{"compound": "ordered Mg₀.₇₅Zn₀.₂₅Te", "space_group": "P4̄3m", "system": "point defect Zn_Mg, at the allowed chemical potentials that minimize its formation energy", "method": "r2SCAN+rVV10 with HSE06 band edges", "formation energy for E_F in the middle of the band gap [eV]": 0.06}
{"compound": "WAs₂", "space_group": "C2/m", "method": "r2SCAN", "formation energy from the elements [eV per atom]": -0.07}